{"compound": "europium chromium oxide (Eu2Cr2O7)", "space_group": "C2/m", "method": "r²SCAN+U", "E_hull [meV per atom]": 125, "DOS(EF) [per eV per atom]": 0.84, "γ_band [mJ/(mol K²)]": 21.9, "density [g/cm3]": 5.18}